- TiSiO4 in P-421m: MACE-MPA-0 (machine-learned potential) unit-cell volume (12 atoms) 110.5 Å³
- alpha-Sn in No. 227: GGA-PBEsol unit-cell volume 279.5 Å³, number of atoms in the cell 8
- Fe2Al3Ga in No. 5: r2SCAN meta-GGA cell volume V (12 atoms) 150.6 Å³
- NbRuRhPt in Pmmm: DFT-LDA volume of the conventional unit cell 56.86 Å³, number of formula units Z 1, volume per atom 14.21 Å³
- BaAu9Bi2 in No. 166: r2SCAN meta-GGA unit cell volume (hexagonal axes) 786.6 Å³, number of formula units Z 3
- CsHg2S2Br in No. 59: r2SCAN+rVV10 unit-cell volume (Z = 2) 368.6 Å³
- GeSi2C2Sn in No. 44: PET-OMAD-S (machine-learned potential) unit cell volume 178.7 Å³, number of formula units Z 2
- V2O5 in No. 59: GGA-PBE unit-cell volume (14 atoms) 201.2 Å³, volume per atom 14.37 Å³